Simulation summary

r2SCAN with HSE06 band edges gives Hf3Ge2 on CdSe(000-1) (remark: this method failed its lab check) an n-type Schottky barrier of 0.18 eV and a p-type Schottky barrier of 1.24 eV.